Calculated properties

## BaAl2 (C2/m)
r2SCAN results
N(EF): 0.48 per eV per atom

## Al2RhCr (Fm-3m, No. 225)
r2SCAN results
N(EF): 0.32 per eV per atom

## Ni14CrSi (P4/mmm, No. 123)
r2SCAN results
N(EF): 1.10 per eV per atom

## VCo4Pt (P6/mmm)
r2SCAN results
N(EF): 0.78 per eV per atom

## BiHgAs (P3m1, No. 156)
r²SCAN+rVV10 results
N(EF): 0.27 per eV per atom

## PuK8O6 (R-3, No. 148)
r²SCAN+rVV10 results
N(EF): 0.097 per eV per atom

## Pt12PdHf3 (P4/mmm, No. 123)
r2SCAN results
N(EF): 0.63 per eV per atom

## Zr6ZnTe2 (P-62m)
r2SCAN results
N(EF): 0.41 per eV per atom

## GaSr2BaO (P4/mmm, No. 123)
r²SCAN+rVV10 results
N(EF): 0.41 per eV per atom

## CsReCl6 (C2/c)
r²SCAN+rVV10 results
N(EF): 0.63 per eV per atom

## Bi2AgSbTe4 (P2/m, No. 10)
r²SCAN+rVV10 results
N(EF): 0.50 per eV per atom

## Ga4Cu5 (P-1, No. 2)
r2SCAN results
N(EF): 0.28 per eV per atom

## Cr2InK3Cl9 (P-3m1, No. 164)
r²SCAN+U+rVV10 results
N(EF): 0.079 per eV per atom

## Mo4W3Ta4 (C2/m, No. 12)
r2SCAN results
N(EF): 0.44 per eV per atom

## Mn2Dy (Cmcm, No. 63)
r2SCAN results
N(EF): 0.80 per eV per atom

## Al9Pd2Ca (I41/amd, No. 141)
r2SCAN results
N(EF): 0.34 per eV per atom

## Ni2LaSbP (P4/nmm, No. 129)
r2SCAN results
N(EF): 0.39 per eV per atom

## NiScBN (P4/nmm, No. 129)
r2SCAN results
N(EF): 0.36 per eV per atom

## GaFe2La2 (Immm, No. 71)
r2SCAN results
N(EF): 0.72 per eV per atom

## Pd12La (I4/mmm, No. 139)
r2SCAN results
N(EF): 1.31 per eV per atom

## SnPd4Te (Cmcm, No. 63)
r2SCAN results
N(EF): 0.31 per eV per atom

## Zn3Y3Ge2 (Cmcm, No. 63)
r2SCAN results
N(EF): 0.43 per eV per atom

## Rh4Ni3V2 (C2/m, No. 12)
r2SCAN results
N(EF): 1.00 per eV per atom